Computed values

* α-cristobalite beryllium fluoride: r2SCAN shifted to the HSE06 gap direct-transition absorption onset at α = 1 × 10⁴ cm⁻¹ 11.32 eV, theoretical energy difference ΔE (absorption onset minus band gap) 0.65 eV, direct-transition absorption onset at α = 10 × 10⁴ cm⁻¹ 11.65 eV, linear absorption coefficient (direct transitions, 589 nm) 0.00 per μm, theoretical maximum power conversion efficiency of a 0.5 μm thick solar cell from direct absorption 0.0 %
* RhZnGa (Pmmm): DFT (r2SCAN) (remark: metallic, and in good metals electrons carry most of the heat) Pugh's ratio B/G 2.25, longitudinal sound velocity 5.16 km/s, transverse acoustic velocity 2.73 km/s, average sound velocity 3.05 km/s, Debye temp. 355 K, minimum lattice thermal conductivity κ_min 0.90 W m⁻¹ K⁻¹
* ScCu5Au6 (Cmmm): DFT (r2SCAN) unscreened intraband plasma energy 5.78 eV, lowest principal unscreened plasma frequency 5.32 eV, LSPR quality factor −ε′/ε″ (λ = 633 nm) 0.49, solar absorptance α_s (opaque) 30 %, visible light transmittance of a 10 nm film 29 %, hyperbolic bandwidth 0.00 eV
* BiIn3S4 (#9), Sn(Bi): hybrid DFT (HSE06) (remark: further charges may be stable) transition level (+/3+) above E_v 0.53 eV, transition level (+/3+) below E_c 0.67 eV, transition level (-/+) above E_v 1.16 eV, transition level (-/+) below E_c 0.04 eV
* CaPtGeSi (#63): DFT (r2SCAN) bulk modulus B 96 GPa
* WC-type MoP(0001)/fluorite CaF2(111): r2SCAN+rVV10 with HSE06 band edges (remark: this method failed a lab check: a barrier's change between two metals on one substrate) Φ_Bn 2.60 eV, Φ_Bp 6.89 eV
* CuI2Br4 (#1): r2SCAN+rVV10 separation of the two highest valence bands in the VBM spin channel 0.26 eV
* La2Ir7Al12 (#174): DFT (r2SCAN) partial DOS of La 5d states at E_F per eV and La atom 0.23, partial DOS of La 4f states at E_F per eV and La atom 0.045, partial DOS of Ir 5d states at E_F per eV and Ir atom 0.15, partial DOS of Al 3p states at E_F per eV and Al atom 0.16
* α-aluminum oxide, Ti(Al)–Y(Al) complex: PBE0 binding energy E_b (positive means attraction) for (Ti(Al)–Y(Al))[2+] from Ti(Al)[+] + Y(Al)[+] -0.10 eV, binding energy E_b (positive means attraction) for (Ti(Al)–Y(Al))[+] from Ti(Al)[+] + Y(Al)[0] 0.19 eV, binding energy E_b (positive means attraction) for (Ti(Al)–Y(Al))[0] from Ti(Al)[0] + Y(Al)[0] 0.08 eV, binding energy E_b (positive means attraction) for (Ti(Al)–Y(Al))[-] from Ti(Al)[-] + Y(Al)[0] 0.29 eV
* 1L MoSe2–amorphous Ti0.2Si0.8O2 interface: r2SCAN with hybrid band edges (remark: a learned potential made the glass; this method failed its lab check) valence band discontinuity (barrier for holes) 4.698 eV
* Mg4SnO5 (#5): r2SCAN+rVV10 volume 11.2 Å^3/atom
* Ba3BiO (Pm-3m): r2SCAN+rVV10 ΔH_f -1.75 eV/atom
* Zr7C3N4 (#12), neutral N(i), 42-atom cell, from the pure elements: hybrid DFT (HSE06) (remark: doubtful: it includes the strain energy of another functional's geometry) ΔE_f 2.55 eV
* PtAu2In6 (Immm): DFT (r2SCAN) interband contribution to ε_2 at 3 eV 9.4, interband contribution to ε_2 at 5 eV 4.4
* YSc6Se8 (#225): DFT (r2SCAN) g(E_F) 0.45 per eV per atom
* zinc silicate-III, O(i): r2SCAN with HSE06 band edges zero-phonon line for hole capture in charge state -1 2.67 eV